DFT results

rhombohedral HgCdTeSe (R3m) / r²SCAN with spin–orbit coupling (remark: The undoped crystal's own electrons and holes change the coefficient by 10 μV/K or more up to 10¹⁹ per cm³ at 300 K, up to 10¹⁹ at 600 K and up to 10²⁰ at 900 K, and the second set's often at heavier doping and lower temperature too. Those values, of which some even have their sign reversed, hang on the overlap, and on giving electrons and holes the same relaxation time. r2SCAN can close a real gap. HSE06 gives these bands a gap of 0.10 eV) / 300 K intrinsic carrier concentration 1.2e+18 per cm³ / 600 K intrinsic carrier concentration 4.6e+18 per cm³ / 900 K intrinsic carrier concentration 1e+19 per cm³